When lithium metavanadate (Cm, No. 8) is calculated with BEEF-vdW, the unit-cell volume (Z = 2) is 156.8 Å³ and the volume per atom is 15.68 Å³.
When ZrHf3N (Pm-3m, No. 221) is calculated with HISS, the unit cell volume (Z = 1) is 92.25 Å³ and the volume per atom is 18.45 Å³.
We ran HSE06 on Li4TeSeS4 (C2/m, No. 12) and found that its unit-cell volume (20 atoms) is 379.3 Å³ and its volume per atom is 18.96 Å³.
We ran PET-OMat-S (machine-learned potential) on Mn3Fe2Pt3Ni4 (Pm) (remark: not the ground state) and found that its unit-cell volume (12 atoms) is 144.1 Å³.
When Ga2PtBa (R-3m, No. 166) is calculated with PBEsol, the unit cell volume (hexagonal axes, 12 atoms) is 280.9 Å³ and the volume per atom is 23.41 Å³.
When MnCoLuO4 (R3m, No. 160) is calculated with PET-OMat-S (machine-learned potential), the conventional cell volume (hexagonal axes, Z = 3) is 259.9 Å³.
We ran r²SCAN on CoVAs (P-62m, No. 189) and found that its volume of the conventional unit cell is 116.7 Å³ and its number of atoms in the cell is 9.
We ran LDA on Al2CS (P-4m2, No. 115) and found that its unit cell volume is 59.14 Å³ and its number of formula units Z is 1.
When Rb2TeS4 (P2_1/c, No. 14) is calculated with HSE06, the cell volume V is 1003 Å³ and the number of atoms in the cell is 28.
When Tb2AgZn (P4/mmm) is calculated with r²SCAN+rVV10, the unit cell volume is 90.80 Å³ and the number of atoms in the cell is 4.
We ran r²SCAN+D3(BJ) on SeBr3 (Cm, No. 8) and found that its volume of the conventional unit cell (Z = 4) is 502.7 Å³.
When Mn23B2C4 (Imm2, No. 44) is calculated with r²SCAN, the conventional cell volume is 624.7 Å³, the number of atoms in the cell is 58 and the volume per atom is 10.77 Å³.